AlCd2CuTe4 in I-4, No. 82 by an optimally tuned hybrid (PBE-based) → tuned short-range exact-exchange mixing parameter 34.7 %, mean-square spread of the Wannier orbital chosen for optimal tuning 3.43 Å²
MgBaO2 in P3121, No. 152 by an optimally tuned hybrid (PBE-based) → tuned short-range exact-exchange mixing parameter 27.9 %, mean-square spread of the Wannier orbital chosen for optimal tuning 1.56 Å²